DFT results

* CrF2 [P4_2/mnm]: r2SCAN+U volume of the unit cell (6 atoms) 83.28 Å³
* Ti4Bi2Sb5As [Amm2]: PET-OMat-S (machine-learned potential) unit cell volume 530.7 Å³, number of formula units Z 2, volume per atom 22.11 Å³
* Ni4ErP2 [P4_2/mnm]: DFT-r2SCAN cell volume V 175.6 Å³, number of formula units Z 2, volume per atom 12.54 Å³
* Ti3Co2Si3 [P63/mcm]: DFT-PBE unit-cell volume (16 atoms) 211.5 Å³
* CdAg2SiSe2Te2 [C2]: DFT-PBEsol cell volume V (16 atoms) 440.1 Å³
* HfV2CN2 [P3m1]: MACE-MPA-0 (machine-learned potential) unit cell volume (Z = 1) 58.99 Å³, volume per atom 9.832 Å³
* Zn3MgS2SeTe [Pm]: DFT-r2SCAN conventional cell volume 186.7 Å³, number of formula units Z 1
* TaYBa2O6 [P4/mmm]: MACE-MPA-0 (machine-learned potential) unit-cell volume (10 atoms) 157.9 Å³
* Cu2PbO2 [C2/c]: DFT-PBEsol unit cell volume 292.8 Å³, number of atoms in the cell 20
* Cu2CaTe2 [P-3m1]: DFT-HSE06 unit-cell volume 120.6 Å³, number of atoms in the cell 5
* Pd3Rb2Se4 [Fddd]: DFT-PBEsol volume of the conventional unit cell (72 atoms) 1897 Å³
* AlFe5Mn2 [P4/mmm]: DFT-r2SCAN cell volume V (8 atoms) 97.44 Å³
* BaAl2SnO6 [R32]: DFT-PBE conventional cell volume (hexagonal axes, 30 atoms) 344.5 Å³, volume per atom 11.48 Å³
* CoNiSi4 [P4/mmm]: PET-OMAD-S (machine-learned potential) conventional cell volume 75.95 Å³, number of atoms in the cell 6
* Cu5RhTa2 [Amm2]: DFT-r2SCAN volume of the conventional unit cell 215.1 Å³, number of formula units Z 2, volume per atom 13.44 Å³
* NiCo3Si8 [C2/m]: GFN1-xTB (tight binding) unit cell volume 333.3 Å³, number of atoms in the cell 24, volume per atom 13.89 Å³
* Ag2GeSbS4 [Pmn21]: DFT-PBEsol cell volume (16 atoms) 335.4 Å³
* Ag2CuAl3 [Cmmm]: PET-OMat-S (machine-learned potential) unit cell volume 189.0 Å³, number of atoms in the cell 12, volume per atom 15.75 Å³
* WTa3 [Immm]: DFT-r2SCAN conventional cell volume (8 atoms) 139.5 Å³
* In4PdPt2 [R-3m]: DFT-r2SCAN conventional cell volume (hexagonal axes, Z = 3) 443.6 Å³
* RuNb3Ti [R3m]: PET-OMat-S (machine-learned potential) conventional cell volume (hexagonal axes) 254.3 Å³, number of atoms in the cell 15
* BiSbSeTe2 [R3m]: PBE+D3(BJ) cell volume V (hexagonal axes, Z = 3) 457.8 Å³
* In2LaO4I [P4/mmm]: DFT-PBEsol unit cell volume 144.3 Å³, number of formula units Z 1
* Al2O3 [R3m]: PET-MAD-S 1.6 (machine-learned potential) unit-cell volume (hexagonal axes, 15 atoms) 135.9 Å³